Simulation summary

| Compound | Symmetry | Method | Net magnetic moment [μB per formula unit] |
|---|---|---|---|
| ScTa$_{4}$B$_{4}$C | Immm | DFT (PBE) | 0.00 |
| BiMnTe3 | C2/m | rev-vdW-DF2 | 0.00 |